{"compound": "Cl4 Cs1 Pu1", "space_group": "#14", "method": "r2SCAN+U", "volume [Å^3/atom]": 35.0}
{"compound": "melt-quenched amorphous Hf24.6La9.6Zr4.2O40.6N20.9", "method": "r2SCAN with HSE06's shift", "remark": "a learned potential made the glass", "theoretical optical band gap E_g from the Tauc plot [eV]": 3.525, "real part of the refractive index at 633 nm": 2.330}